Q: What does r2SCAN+rVV10 give for a BaPd(010)/SrY2O4(001) stack (remark: this method failed a lab check: work of separation)?
A: The work of separation (WoS) is 0.715 J m-2.

Q: What does r2SCAN+rVV10 give for a ScAl3(100)/Sc2Se3(111) stack (remark: this method failed a lab check: work of separation)?
A: The work of separation (WoS) is 0.88 J m-2.

Task: estimate the r2SCAN+rVV10 result for a NiBr2(0001)/Se(10-10) stack.
Answer: work of separation (WoS) 0.22 J m-2, minimum distance across the interface d_min 3.55 Å and interface dipole (ID) 0.03 eV

Task: estimate the r2SCAN+rVV10 result for a CoSn2(110)/bcc W(110) stack.
Answer: work of separation (WoS) 3.39 J m-2, minimum distance across the interface d_min 2.44 Å and work function of CoSn2 minus that of W -0.57 eV

Q: What does r2SCAN+rVV10 give for Fm-3m NaI(110) on P-4m2 InGaSb2(100) [zincblende (110)], fit 2?
A: The work of separation (WoS) is 0.545 J m-2, the minimum distance across the interface d_min is 3.06 Å and the interface dipole (ID) is -0.638 eV.

Q: What does r2SCAN+rVV10 give for Cmcm NiB(010) on I4/mcm Fe2B(101)?
A: The work of separation (WoS) is 3.21 J m-2, the minimum distance across the interface d_min is 1.83 Å and the work function of NiB minus that of Fe2B is 0.990 eV.

Task: estimate the r2SCAN+rVV10 result for a NiSi(111)/InGaO3(10-10) stack (remark: this method failed a lab check: work of separation).
Answer: work of separation (WoS) 1.85 J m-2

Task: estimate the r2SCAN+rVV10 result for P-3m1 Ag2F(10-10) on P-31m Ta2N(11-2-1).
Answer: work of separation (WoS) 2.92 J m-2, minimum distance across the interface d_min 1.97 Å and work function of Ag2F minus that of Ta2N 0.60 eV

Task: estimate the r2SCAN+rVV10 result for P3121 Te(10-10) on P63/mmc MoSe2(0001).
Answer: work of separation (WoS) 0.29 J m-2, minimum distance across the interface d_min 3.49 Å and interface dipole (ID) -0.09 eV

Q: What does r2SCAN+rVV10 give for a HfW2(110)/Ga7Te10(01-12) stack (remark: this method failed a lab check: work of separation)?
A: The work of separation (WoS) is 2.65 J m-2.

Q: What does r2SCAN+rVV10 give for Fd-3m ZrMo2(111) on Pmmn Ag3Sn(100)?
A: The work of separation (WoS) is 3.55 J m-2, the minimum distance across the interface d_min is 2.89 Å and the work function of ZrMo2 minus that of Ag3Sn is 0.308 eV.

Task: estimate the r2SCAN+rVV10 result for a BaPd(010)/TaRu(101) stack.
Answer: work of separation (WoS) 2.03 J m-2, minimum distance across the interface d_min 2.65 Å and work function of BaPd minus that of TaRu -2.43 eV

Q: What does r2SCAN+rVV10 give for a Lu2O3(100)/Ba2OTe(001) stack?
A: The work of separation (WoS) is 0.89 J m-2, the minimum distance across the interface d_min is 2.39 Å and the interface dipole (ID) is -0.51 eV.

Task: estimate the r2SCAN+rVV10 result for a ZnTe(110)/CuAlTe2(110) stack.
Answer: interfacial separation energy per unit area 0.94 J m-2, closest atomic contact across the interface 2.54 Å and interfacial dipole step Δ_dip -0.14 eV

Task: estimate the r2SCAN+rVV10 result for a Ba3Nb2O8(0001)/SrCO3(001) stack.
Answer: work of separation (WoS) 1.08 J m-2, minimum distance across the interface d_min 2.41 Å and interface dipole (ID) -0.38 eV

Task: estimate the r2SCAN+rVV10 result for a CdSnP2(110)/CuGaTe2(110) stack.
Answer: interfacial separation energy per unit area 1.34 J m-2, closest atomic contact across the interface 2.23 Å and interfacial dipole step Δ_dip 0.13 eV